Simulation summary

[r2SCAN+rVV10] SiS (silicon monosulfide) in Cmc2₁, absolute temperature 300 K: κ_ph ∥ a = 20 W/(m K), lattice thermal conductivity along the b axis = 1.1 W/(m K), κ_L along c = 17 W/(m K)
[r2SCAN] Ba₄Mg₃ in I4/mmm: modulus of elasticity in shear = 7.8 GPa, Young's modulus E = 19.4 GPa, ν = 0.25, density = 3.19 g/cm³, bulk modulus = 12.9 GPa, universal anisotropy index A^U = 0.46
[PET-OMat-S (machine-learned potential)] Be₂GeSiAs₄ in I4̄: c44 = 63.97 GPa, Poisson's ratio (Hill) = 0.206, polycrystalline longitudinal elastic wave velocity v_l = 5.689 km/s, transverse elastic wave velocity in the polycrystal = 3.462 km/s, elastic Debye temperature θ_D = 420.7 K
[r2SCAN+rVV10] CdSb (cadmium antimonide) in Pbca, 121Sb Mössbauer spectrum: isomer shift at Sb nuclei (InSb standard) = -0.17 mm/s, quadrupolar coupling constant at the Sb nucleus = -8.97 mm/s, V_zz at the Sb nucleus = 20.5 ×10²¹ V/m², electric field gradient asymmetry η at the antimony nucleus = 0.28